Calculated properties

Pb2Mg2PAs3 (C2, No. 5) | DFT (PBEsol) | unit cell volume: 452.5 Å³ | number of atoms in the cell: 16